First-principles data

InGaAs₂O₈ [#2] | HSE06 | cell volume V 120.8 Å³ | number of formula units Z 1
Er(ClO₄)₃ [#176] | r2SCAN | cell volume V (32 atoms) 409.3 Å³
AlNbO4 [Cmmm] | SCAN+rVV10 | cell volume V 122.6 Å³ | number of formula units Z 2
hexagonal HgO | r2SCAN+D3(BJ) | cell volume V (6 atoms) 97.33 Å³
Nb3Pb2 [P4/mbm] | PBEsol | cell volume V 204.1 Å³ | number of atoms in the cell 10
YPd [#221] | PBE | cell volume V 43.50 Å³ | number of atoms in the cell 2 | volume per atom 21.75 Å³
GaTeCl [#58] | r2SCAN | cell volume V (Z = 4) 360.1 Å³
cubanite (CuFe2S3) [Pnma] | revPBE | cell volume V (Z = 4) 450.0 Å³ | volume per atom 18.75 Å³